DFT results

compound; symmetry; functional; energy of mixing ΔE_mix (reference states: SiO₂ and TiO₂, both in space group C2/c) [meV atom⁻¹]
TiSi₂O₆; Cc; GGA-PBEsol; 11.36